Simulation summary

MGGAC predicts that C5FeS5 (space group C2/c, monoclinic) has a computed band gap of 2.3 eV.
hybrid DFT (HSE06) gives YIrSn(001) (space group Pnma, orthorhombic) (15.9 Å slab) a computed band gap of 0.0 eV.